Meep, on r²SCAN with the gap of HSE06 run on Pb2Rh2O7 in Fd-3m finished: wire-grid extinction ratio at 248 nm = 19.5 dB, wire-grid transmittance at 248 nm = 47 %